First-principles data

Formula & Space group & System & Functional & Remark & Result \\
\hline
V₂Mo₁₃ & P1̄ & - & r2SCAN & - & average volume per atom 15.3 Å³ per atom \\
C₁₂H₂₄Cl₂N₄NiO₁₈Sr₂ & P1̄ & - & r2SCAN+U+rVV10 & - & magnetic moment 0.03 μB per atom \\
MgO & Fm3̄m & N-F pair (N_O–F_O) & PBE0 & - & complex binding energy for (F_O–N_O)²⁺ from F_O⁺ + N_O⁺ (positive means attraction) -0.38 eV; complex binding energy for (F_O–N_O)⁺ from F_O⁺ + N_O⁰ (positive means attraction) 0.08 eV; complex binding energy for (F_O–N_O)⁰ from F_O⁺ + N_O⁻ (positive means attraction) 0.54 eV \\
InSbSe (010) & Pm & - & RPBE & on (010), C next to In, O to In and Sb & activation barrier Ea for dissociating gaseous CO₂ on the surface, calculated with the RPBE functional 2.035 eV; ETS for CO₂ dissociation in RPBE 2.03 eV \\
trigonal Ag₂F(101̄0)/tetragonal Zr₃GeO₈(101) junction & - & - & r2SCAN+rVV10 & this method failed a lab check: work of separation & ideal work of separation 1.69 J/m^2 \\
Mg₆AgIn₃ & P2₁/m & - & r2SCAN+rVV10 & - & ΔHf -0.11 eV atom⁻¹ \\
Co₄Al₃Ge & Pmmm & - & r2SCAN & - & unscreened plasma frequency 4.24 eV; rms electron group velocity at EF 5.79 ×10⁵ m/s; ρλ 16.7 ×10⁻¹⁶ Ω m²; smallest intraband plasma frequency 3.82 eV; largest principal plasma frequency 4.85 eV; electrical resistivity times electron mean free path (ρ·λ) for transport along the best axis 12.5 ×10⁻¹⁶ Ω m² \\
Mn₃FeCrS₅ & P3m1 & - & r2SCAN & - & maximum local magnetic moment 4.26 μ_B; magnetization 0.00 T; absolute DOS spin polarization at EF 0.00 %; energy change from FM to the most stable non-FM ordering -120 meV per magnetic atom \\
HoMoO₄Br & P1̄ & - & HSE06 & - & electronic dielectric constant 3.61; optical refractive index 1.90; refractive index anisotropy (Δn) 0.090; sub-bandgap reflectance 0.096; electronic polarizability αe 13.6 Å³ per formula unit \\
Y2Ir3PtSi4 & C222 & - & r2SCAN & - & density of states N(E) averaged over approximately EF ± 0.4 eV 0.411 states/eV per atom \\
PdIrSe₆ & P1̄ & 193Ir nuclear gamma resonance (NGR) spectrum & r2SCAN+rVV10 & - & Ir Mössbauer shift δ (w.r.t. Ir metal) -0.59 mm/s \\
La₂Pt₃AuAs₄ & P4̄m2 & - & r2SCAN & - & average Bader charge of La 1.69 e; average Bader charge of Pt -0.78 e; average Bader charge of Au -0.48 e; average Bader charge of As -0.13 e \\
Cu₆HgTi₂Se₈ & P4̄m2 & temperature: 300, bands: hse06, carriers: electrons, doping: 19 & phonons at Γ and the response to a field (r2SCAN) & - & relative permittivity εr (static, AMSET input) 10.9; effective polar phonon frequency in energy units 14 meV \\
Li₃HoSb₂ & P3̄m1 & Mg replacing Ho, in the growth that favours it most & r2SCAN with HSE06 band edges & - & defect formation energy ΔHD,q (q = 0, EF = EV) 0.46 eV; defect formation energy ΔHD,q (q = -1, EF = EV) 0.46 eV \\
GdYO2F2 & C2/m & - & r2SCAN & doubtful & effective mass of electrons 4.25 m_0 \\
PdPtFe₆ & P6̄m2 & - & EAM (force field) & - & Hill-averaged shear modulus GH 38.28 GPa; isotropic Young's modulus in the Voigt–Reuss–Hill (VRH) scheme 105.5 GPa; C11 201.6 GPa; C12 144.5 GPa; C13 93.97 GPa; C33 234.3 GPa \\
LiCuPdO₄ & Imma & - & r2SCAN & - & hull distance 0.0 meV/atom; cohesion energy 3.97 eV atom⁻¹; mass density 5.48 g/cm3 \\
TaRuCoAl & P4mm & - & PBEsol & - & lowest zone-center optical phonon frequency (negative if imaginary) 142.9 cm-1 \\
Mg₂CoZn₂In & C2/m & - & PBEsol & - & elastic-constant Debye temperature TD 376.5 K \\
In10PN & P2/m & - & HSE06 & - & average volume per atom 24.1 Å³ per atom \\
PbSm₂ZrO₇ & Ama2 & - & r2SCAN & 4f moments left out & magnetic moment 0.00 μB per atom \\
2D heterostructure WSTe/PtS₂ & - & - & r2SCAN+rVV10 with HSE06 band edges & unreliable, as it has next to no gap; this method failed a lab check: barrier for holes & valence band offset ΔEv (positive if lower in WSTe) -2.120 eV \\
CaH₂Cl₆ & C2/c & - & r2SCAN+rVV10 shifted to the HSE06 gap & - & long-wavelength refractive index 1.64; electronic dielectric constant 2.68; refractive index at 589 nm 1.66; long-wavelength refractive-index anisotropy 0.174; Δn(589 nm) 0.195; Abbe coefficient 38 \\
FeCu3Al6 & P3m1 & - & r2SCAN & - & shortest Fe–Al distance 2.40 Å; shortest Cu–Al distance 2.44 Å \\